Calculated properties

r2SCAN meta-GGA run on ScZr5Al2 in Pbam, no. 55 finished: DOS at EF = 0.86 per eV per atom